First-principles data

Compound & Symmetry & Case & Theory & Remark & Result \\
\hline
KCu2(SO4)2(OH)2 & C2/m & - & r²SCAN & - & mean phonon frequency (K) 134 cm-1; mean phonon frequency (Cu) 227 cm-1; mean phonon frequency (H) 1683 cm-1; mean phonon frequency (S) 659 cm-1; mean phonon frequency (O) 497 cm-1 \\
Mg$_3$AsP & P2$_1$/m, monoclinic & - & r²SCAN+rVV10 & - & mean Bader charge (Mg) 1.61 e; mean Bader charge (As) -2.46 e; mean Bader charge (P) -2.37 e \\
Ga$_2$HgRb$_2$Cl$_6$ & P$\bar{1}$, triclinic & - & r²SCAN+rVV10 & - & field gradient Vzz (Rb) 1.51 ×10²¹ V/m²; field gradient's asymmetry (Rb) 0.44; quadrupole coupling size (Rb) 4.86 MHz; highest NQR line (Rb) 2.51 MHz; field gradient Vzz (Ga) -10.3 ×10²¹ V/m²; field gradient's asymmetry (Ga) 0.25 \\
Fe$_2$LuBaO$_5$ & P4/mmm, tetragonal & - & r²SCAN & doubtful & formation energy -2.52 eV per atom \\
orthorhombic Fe$_3$Al$_2$Si$_4$(001) on hexagonal LaSeF(0001) & - & - & r²SCAN+rVV10 & - & shortest distance across 2.36 Å; interface dipole -0.58 eV \\
Sc$_4$As$_3$Te & P6$_3$/mmc, hexagonal & - & r²SCAN & - & resistivity times mean free path along worst axis 450 ×10⁻¹⁶ Ω m² \\
Ga$_4$Rh$_2$LaSr & Amm2, orthorhombic & - & r²SCAN & - & computed band gap 0.00 eV \\
MoLaO$_4$ & C2/c, monoclinic & - & r²SCAN+U & - & shear modulus 54.8 GPa; Young's modulus 144 GPa; Poisson ratio 0.32; density 6.01 g/cm³; hydrostatic bulk modulus 129 GPa; universal anisotropy index 0.25 \\
Sc2Pd3Si4 & Cmce & - & r²SCAN & - & mean interband ε2 from 800 to 2500 nm 35 \\
Y2MnFe & R3m & - & r²SCAN+rVV10 & - & absorption of a small sphere in water (400 to 700 nm) 19 μm²/μm³; absorption of a small sphere in water (700 to 1350 nm) 5.8 μm²/μm³ \\
La2YRh4Sb3 & P-4m2 & - & r²SCAN & - & resistivity times mean free path along worst axis 33.6 ×10⁻¹⁶ Ω m²; spin polarisation of current 9 % \\
Mg$_2$ZnS$_2$Se & C2, monoclinic & - & PBEsol & - & lowest optical phonon at the zone centre (negative if imaginary) 70.48 cm⁻¹; mean electronic relative permittivity 6.628; long-wavelength refractive index (mean over directions) 2.575 \\
Li3USn2Se6 & C2/m & - & r²SCAN & - & distance to the next valence band of its spin 0.01 eV \\
MnCu$_2$YSr$_2$O$_7$ & Ima2, orthorhombic & - & r²SCAN+U & - & mean Bader charge (Sr) 1.61 e; mean Bader charge (Y) 2.24 e; mean Bader charge (Cu) 1.11 e; mean Bader charge (Mn) 1.67 e; mean Bader charge (O) -1.33 e \\
CuScSb2S5 & Cmc21 & Te on Sb's site, site 4a at 0 0.41 0.19, in the growth that favours it most & r²SCAN+rVV10 with HSE06 band edges & - & formation energy with Fermi level at valence band top (charge +1) 0.86 eV; formation energy with Fermi level at valence band top (charge -1) 2.75 eV \\
GaMn$_2$B$_6$ & R$\bar{3}$m, rhombohedral & - & PET-OMat-S (machine-learned potential) & without LO-TO splitting & highest zone-center phonon frequency 902 cm⁻¹ \\